Computed values

According to r²SCAN, Cd₁₁In (Amm2) has a magnetic moment per formula unit of 0.00 μB.
According to r²SCAN, K₁₅In₇Ir₈O₃₀ (C2/m) has a magnetic moment of 0.00 μB per formula unit.
According to r²SCAN+rVV10, PbIn₂S₄ (Pnma) has a total magnetic moment of 0.00 μB/formula unit.
According to HSE06, TlPO4 (Cmcm) has a net magnetic moment of 0.00 μB/formula unit.
According to r²SCAN, Cs₂RbCrO₃ (P2₁/c) (remark: another spin order may be lower) has a magnetic moment per formula unit of 3.00 μB.
According to r²SCAN+rVV10, NiCoO3 (R-3) has a total magnetic moment per formula unit of 1.0 μ_B.
According to PBEsol, Li₅Mg₃Pd₅Ge₅ (R3m) has a total magnetic moment of 0.00 μB/formula unit.
At the HSE06 level, BiCd₄O(BO₃)₃ (Cm) shows a total magnetic moment per formula unit of 0.00 μB.
According to PW91, HfNb2TiO8 (Cmm2) (remark: another spin order may be lower) has a total spin moment of 1.33 μB/formula unit.
According to r²SCAN, Ca₃Ti₂O₇ (Cmc2₁) has a total spin moment of 0.00 μB/formula unit.
At the MS-B86bl level, TiV₂CrN₄ (Cmmm) (remark: another spin order may be lower) shows a net moment per formula unit of 4.67 μB.
According to r²SCAN, Ba₂ZnSb₂ (Ibam) has a net magnetisation of 0.00 μB per formula unit.
According to r²SCAN, Sr2Hf3N5 (R-3m) has a total spin moment of 0.00 μB/formula unit.
At the r²SCAN+U level, Cs2CrTiCl6 (P2/c) shows a total magnetic moment per formula unit of 0.00 μB.
At the r²SCAN+U level, Cs₂RbCo₂F₇ (Imm2) shows a net magnetic moment of 0.00 μB/formula unit.
At the PBE level, PbZrF6 (Fm-3m) shows a magnetic moment of 0.00 μB per formula unit.
At the r²SCAN+rVV10 level, Mg₄Mn₄Si₃Ge (I4mm) (remark: not the ground state) shows a magnetic moment per formula unit of 9.72 μB.
At the r²SCAN level, MgNbN2 (P63/mmc) shows a magnetic moment of 0.00 μB per formula unit.
At the PBE+U level, HgMnF₅ (P2₁/c) (remark: another spin order may be lower) shows a magnetic moment per formula unit of 4.00 μB.
According to r²SCAN, Ti₅O₇ (C2/m) has a total spin moment per formula unit of 0.00 μB.
According to r²SCAN, YCu3Cr4O12 (Im-3) has a magnetic moment of 0.00 μB per formula unit.
At the r²SCAN level, Sr₃V₅O₁₂ (Ia-3d) shows a magnetic moment per formula unit of 7.0 μB.
According to r²SCAN, FeCo₂Pt (Pmmm) (remark: another spin order may be lower) has a magnetic moment of 6.97 μB/formula unit.
At the rev-vdW-DF2 level, CClOF₃ (Cm) shows a total magnetic moment per formula unit of 0.00 μ_B.
At the r²SCAN level, Ni2Rh (C2/c) shows a net magnetisation of 2.60 μB per formula unit.
According to LDA, MgTi₂O₄ (Fd-3m) has a total magnetic moment of 0.00 μB per formula unit.
At the r²SCAN level, KPO₂NH (R-3) shows a magnetic moment per formula unit of 0.00 μB.
According to PBE, KNiP₃O₉ (R3) has a total magnetic moment per formula unit of 2.00 μB.
According to r²SCAN, TlAuTe (P4/nmm) has a net magnetic moment of 0.00 μB/formula unit.
At the r²SCAN+rVV10 level, PbSnTe₂ (R-3m) shows a total magnetic moment per formula unit of 0.00 μB.
At the r²SCAN+U level, Cu₄CrF₁₅ (C2/c) shows a magnetic moment of 0.00 μB/formula unit.
At the r²SCAN+rVV10 level, InGaHf₂Se₆ (P3m1) shows a magnetic moment of 0.00 μB/formula unit.